DFT results

crystal, space group, system, method, remark, result
Ca₅YAu₆, "Immm, orthorhombic", -, r²SCAN, -, states at the Fermi level 0.60 per eV per atom
Ca3Al2P4, C2/c, -, r²SCAN, -, field gradient Vzz (Al) 0.67 ×10²¹ V/m²; field gradient's asymmetry (Al) 0.35; quadrupole coupling size (Al) 2.38 MHz; highest NQR line (Al) 0.697 MHz
RbCaSb, -, "film with its surfaces parallel to the (100) planes, slab thickness of about 11 Å", r²SCAN, -, electron affinity 1.95 eV
Sr₂PdZn₃Ga₄, "P4̄m2, tetragonal", -, r²SCAN, -, states at the Fermi level 0.43 per eV per atom
PbGaNbO5, C2/c, -, r²SCAN, -, field gradient Vzz (Pb) 22.1 ×10²¹ V/m²; field gradient's asymmetry (Pb) 0.28; field gradient Vzz (Ga) -1.45 ×10²¹ V/m²; field gradient's asymmetry (Ga) 0.93; quadrupole coupling size (Ga) 5.99 MHz; highest NQR line (Ga) 3.40 MHz
Sc2NiAl4Ge2, I4/mmm, -, r²SCAN, -, shear modulus 66.0 GPa; Young's modulus 164 GPa; Poisson ratio 0.24; density 4.40 g/cm³; hydrostatic bulk modulus 104 GPa; universal anisotropy index 0.07
B₅N₄P, "I4̄, tetragonal", -, HSE06, -, volume 6.9 Å³ per atom
LiMn₂SbO₆, "R3, rhombohedral", -, HSE06, -, sizes of the largest moments within atomic spheres (Mn) 4.14 μB
ScV₂B₆, "P6/mmm, hexagonal", "neutral B self-interstitial (Bᵢ), 27-atom simulation cell", MVS, -, density of states within about 0.4 eV of the Fermi level 0.333 states/eV per atom
TlCuMnCl₆, "C2, monoclinic", -, HSE06, -, calculated least direct gap 1.36 eV; calculated band gap with spin-orbit coupling 1.23 eV
TiMoAl₆, "P4/mmm, tetragonal", "neutral vacant Ti site (Va(Ti)), relative to the pure elements, supercell of 32 atoms", r2SCAN+SOC, -, defect formation energy 3.07 eV
Fr₃BiO₄, "P1̄, triclinic", -, r2SCAN+rVV10, -, energy above hull 0.0 meV/atom; density 7.82 g/cm³; formation energy with spin-orbit coupling -1.356 eV/atom
olivine magnesium orthogermanate, -, at a temperature of 600 K, r²SCAN, -, lattice thermal conductivity 3.9 W/(m K); isotopically pure lattice thermal conductivity 4.0 W/(m K); lattice thermal conductivity in 100 nm grains 3.3 W/(m K); lattice thermal diffusivity 1.1 mm²/s; isochoric heat capacity 3.47 MJ/(m³ K); heat capacity weighted anharmonic linewidth percent of frequency 3.6
FrAtCl₂, "R3̄m, rhombohedral", -, r2SCAN+rVV10, -, electron density of states mass 1.7 m_e; effective density of conduction states at 300 K 5.7e+19 per cm³; distance to the next conduction band 3.06 eV; hole mass 1.5 m_e; hole density of states mass 3.6 m_e; effective density of valence states at 300 K 1.7e+20 per cm³
YFeIrSi₂(100), "I4̄m2, tetragonal", 4.0-Å-thick slab, PBEsol+DMFT, -, calculated band gap 0.00 eV
LaNiSb, "P6₃/mmc, hexagonal", -, r²SCAN, -, volume 23.8 Å³ per atom
MgMn₂(PO₄)₂, "C2/c, monoclinic", -, HSE06, -, calculated least direct gap 4.77 eV
Fm-3m PrH2(110) on I4mm BaSrTi2O6(100) [perovskite (110)], -, -, r2SCAN+rVV10, this method failed a lab check: work of separation, work of separation 1.98 J/m²
Ca3IrGa3Ge2, P-62m, -, r²SCAN, -, quadrupole coupling size (Ga) 30.7 MHz; highest NQR line (Ga) 15.7 MHz; field gradient Vzz (Ge) -16.9 ×10²¹ V/m²; field gradient's asymmetry (Ge) 0.00; quadrupole coupling size (Ge) 80.2 MHz; highest NQR line (Ge) 13.4 MHz
Y₂MgInC, "P4/mmm, tetragonal", -, r²SCAN, -, mean interband ε2 from 800 to 2500 nm 16
Cu₃Ag, "Pmm2, orthorhombic", -, HSE06, doubtful, mean Fermi velocity 11.47 10⁵ m/s
Pd₉Ni₂Se, "P4/mmm, tetragonal", fixed Pd₉Ni₂Te cell, PBEsol+DMFT, -, largest lasting moment of a d shell in the paramagnet 0.767 μB; largest instantaneous moment of a d shell 1.044 μB
C2AS (Ca₂Al₂SiO₇), "P2₁, monoclinic", -, "PBEsol, at the ground state's structure", -, estimated depth of Ce³⁺'s 5d level below the conduction band 0.45 eV
Cs₃AgCa₂F₉, "C2/m, monoclinic", -, r²SCAN, -, mean Bader basin volume (Cs) 32.2 Å³; mean Bader basin volume (Ag) 14.8 Å³; mean Bader basin volume (Ca) 11.5 Å³; mean Bader basin volume (F) 15.4 Å³